Calculated properties

BaCu2In (space group R-3m) was studied in hybrid DFT (HSE06), where its DOS near E_F (about ±0.2 eV) equals 0.491 states/eV per atom and its Fermi-surface average of v_F equals 6.110 10⁵ m/s.

A (100)-oriented surface of CoInNiSb (space group P2_1) (slab thickness = 19.4 Å) was studied in DFT (r2SCAN), where its DOS near E_F (about ±0.2 eV) equals 0.605 states/eV per atom.

Within DFT (PBEsol), MnFeZrGe2 (space group I-4m2) (+2% biaxial strain in the (110) plane) is found to have a DOS near E_F (about ±0.2 eV) of 0.679 states/eV per atom, a spin polarisation in the vicinity of the Fermi level of -23.81 %, a highest spin moment of any atom of 2.397 μ_B, a total energy per atom referenced to zero strain of 10.57 meV per atom and an average of the two in-plane principal stresses (tension taken as positive) of 5.652 GPa.

Within OFR2, AgAu2CuIn2 (space group P3m1) is found to have a DOS near E_F (about ±0.2 eV) of 0.256 states/eV per atom.

Within DFT (r2SCAN), NbO6Sr2Zr (space group I4/m) is found to have a DOS near E_F (about ±0.2 eV) of 0.244 states/eV per atom.

Within hybrid DFT (HSE06), Nb2MoRu (space group Fm-3m) is found to have a DOS near E_F (about ±0.2 eV) of 0.322 states/eV per atom, a polycrystalline shear modulus in the Voigt-Reuss-Hill approximation of 123.8 GPa, an aggregate Young's modulus Y (VRH) of 319.5 GPa, a second-order elastic constant C11 of 500.8 GPa, a second-order elastic constant C12 of 130.1 GPa and a second-order elastic constant C44 of 94.05 GPa.

A (100)-oriented surface of O3V2 (space group C2/m) (slab thickness = 19.9 Å) was studied in EV93, where its DOS near E_F (about ±0.2 eV) equals 0.598 states/eV per atom.

MoScV4 (space group F-43m) was studied in OFR2, where its DOS near E_F (about ±0.2 eV) equals 1.934 states/eV per atom.